formula; space group; functional; net magnetisation [μB per formula unit]
Ca₂H₃Br; No. 164; r2SCAN meta-GGA; 0.00
K₂Ti₅O₈N₂; No. 12; r2SCAN meta-GGA; 0.00